{"compound": "MgHfH4", "space_group": "P63mc", "method": "the Boltzmann equation for a metal (on r2SCAN's electron-phonon coupling, with PBEsol's spin-orbit correction)", "electron λ_mfp (300 K, r2SCAN, any SOC correction applied) [nm]": 10.0, "phonon-limited electrical resistivity at room temperature (r2SCAN, including any spin-orbit correction) [μΩ·cm]": 20.75, "electrical resistivity of a square nanowire 8 nm wide at room temperature (r2SCAN, with any SOC correction) [μΩ·cm]": 24.9, "Drude relaxation time at room temperature (r2SCAN, with any spin-orbit correction) [fs]": 12.0, "ratio of the resistivity along the least conductive direction to that along the most conductive": 21.26, "intrinsic (phonon-limited) resistivity along the easy transport direction at room temperature [μΩ·cm]": 14.16}
{"compound": "NaAl2Ge2", "space_group": "P6_3/mmc", "method": "phonons alone in r2SCAN, at 300 K", "electron λ_mfp (300 K, r2SCAN, any SOC correction applied) [nm]": 7.3, "phonon-limited electrical resistivity at room temperature (r2SCAN, including any spin-orbit correction) [μΩ·cm]": 28.90}